Computed values

Crystal	Functional	Shortest film–substrate distance [angstrom]	Interface dipole barrier [eV]
NiAl(110)/LaOF(101) junction	r²SCAN+rVV10	1.83	1.63
monoclinic MoO2(10-1)/Sr3P4(010) junction	r²SCAN+rVV10	2.34	1.33